DFT results

We ran SCAN+rVV10 on Rb2AgInI4 in P2/m and found that its cell volume V is 329.7 Å³, its number of formula units Z is 1 and its volume per atom is 41.21 Å³.

We ran SevenNet-0 (machine-learned potential) on Cu3Ni2Pt in #187 and found that its conventional cell volume is 73.67 Å³ and its number of formula units Z is 1.

When hexagonal NiSe in P63/mmc is calculated with r²SCAN, the unit cell volume (Z = 2) is 64.84 Å³.

We ran PET-OMat-S (machine-learned potential) on Cd3MgS2Se2 in #42 and found that its cell volume V (32 atoms) is 869.6 Å³ and its volume per atom is 27.17 Å³.

We ran r²SCAN+rVV10 on Th3N4 in R-3m and found that its volume of the unit cell (hexagonal axes, Z = 3) is 353.4 Å³.

When CdS2Zn in #156 is calculated with LDA, the cell volume is 257.3 Å³, the number of atoms in the cell is 12 and the volume per atom is 21.44 Å³.

When Cu7Sn3 in #12 is calculated with PBEsol, the cell volume V (20 atoms) is 292.4 Å³.

We ran r²SCAN on PdPt3W2 in #25 and found that its unit-cell volume (Z = 1) is 90.48 Å³ and its volume per atom is 15.08 Å³.

We ran revPBE on CuSCN in Pbca and found that its unit cell volume (32 atoms) is 563.2 Å³ and its volume per atom is 17.60 Å³.

When MgO4Pu in #65 is calculated with r²SCAN, the cell volume is 147.1 Å³, the number of formula units Z is 2 and the volume per atom is 12.26 Å³.

When AgNiSn in #139 is calculated with LDA, the unit-cell volume is 198.1 Å³ and the number of formula units Z is 4.

We ran rev-vdW-DF2 on 21R-silicon carbide and found that its cell volume V (hexagonal axes) is 438.5 Å³ and its number of formula units Z is 21.

When rock-salt TiN in Fm-3m is calculated with PW91, the cell volume V (Z = 4) is 76.60 Å³.

When LuP2Ru2 in #139 is calculated with r²SCAN, the cell volume (10 atoms) is 151.2 Å³.

We ran PBE on AlAs2In3P2 in #8 and found that its cell volume is 421.0 Å³ and its number of formula units Z is 2.

When Cr2GaInO8 in #44 is calculated with r²SCAN, the unit cell volume is 248.3 Å³, the number of formula units Z is 2 and the volume per atom is 10.35 Å³.

When BaF6MoNa in #149 is calculated with r²SCAN+U, the cell volume V (Z = 1) is 156.2 Å³ and the volume per atom is 17.35 Å³.

When AuF6Fe in #87 is calculated with r²SCAN+U, the unit cell volume (16 atoms) is 244.5 Å³ and the volume per atom is 15.28 Å³.

We ran r²SCAN on GaN4Ti8 in #87 and found that its unit cell volume (26 atoms) is 324.5 Å³.

We ran r²SCAN on AlAs6In5 in #156 and found that its unit cell volume (Z = 1) is 329.9 Å³ and its volume per atom is 27.49 Å³.

When H6MgO16S4 in #14 is calculated with r²SCAN+rVV10, the unit-cell volume is 571.9 Å³ and the number of formula units Z is 2.

When zirconium(IV) sulfide in #12 is calculated with PBEsol, the unit cell volume (18 atoms) is 398.6 Å³.

We ran PET-OMat-S (machine-learned potential) on AlIr2Mn in #123 and found that its volume of the conventional unit cell is 55.35 Å³, its number of formula units Z is 1 and its volume per atom is 13.84 Å³.

We ran r²SCAN on Cd3PbSeTe3 in #160 and found that its volume of the conventional unit cell (hexagonal axes) is 866.4 Å³ and its number of atoms in the cell is 24.

When Ga3Al2P5 in R3m is calculated with r²SCAN, the cell volume (hexagonal axes) is 611.5 Å³, the number of formula units Z is 3 and the volume per atom is 20.38 Å³.

We ran PBE on Ta4W3C4 in I4/mmm and found that its unit-cell volume (Z = 2) is 278.7 Å³.

When Mg3SeTe2 in #156 is calculated with BLYP, the unit cell volume is 198.1 Å³, the number of formula units Z is 1 and the volume per atom is 33.02 Å³.

When wurtzite cadmium(II) oxide is calculated with r²SCAN+D4, the unit cell volume is 64.16 Å³ and the number of formula units Z is 2.

We ran PBEsol on PtRhScY in #99 and found that its conventional cell volume (4 atoms) is 73.33 Å³.

We ran PBEsol on AsMgNa in #129 and found that its volume of the conventional unit cell is 136.3 Å³ and its number of atoms in the cell is 6.

When silver metasilicate in #19 is calculated with r²SCAN, the conventional cell volume is 322.5 Å³ and the number of atoms in the cell is 24.

We ran r²SCAN+D3(BJ) on MoS4Ta in #38 and found that its cell volume (12 atoms) is 224.0 Å³ and its volume per atom is 18.67 Å³.